Computed values

At the PBE+U level, Eu₃Mo₂O₉ [R-3c] shows a unit cell volume (hexagonal axes) of 1146 Å³, a number of atoms in the cell of 84 and a volume per atom of 13.64 Å³.

According to BLYP, MgHg₂SSe₂ [P3m1] has a unit cell volume (6 atoms) of 145.5 Å³.